DFT results

formula	space group	functional	ΔEf [eV atom⁻¹]
KGdZnS3	Cmcm	r2SCAN+rVV10	-1.7